{"formula": "Sn2CdPbSb4", "sg": "I-4", "xc": "DFT-PBEsol", "volume of the conventional unit cell (16 atoms) [Å³]": 594.6}
{"formula": "NbV", "sg": "Pm-3m", "xc": "DFT-PBE", "volume of the conventional unit cell (2 atoms) [Å³]": 31.78}
{"formula": "double perovskite TaAlCa2O6", "xc": "hybrid DFT (HSE06)", "volume of the conventional unit cell [Å³]": 221.1, "number of atoms in the cell": 20, "volume per atom [Å³]": 11.06}
{"formula": "Ga2SnTe", "sg": "I-42d", "xc": "DFT (LDA)", "volume of the conventional unit cell (Z = 4) [Å³]": 457.6}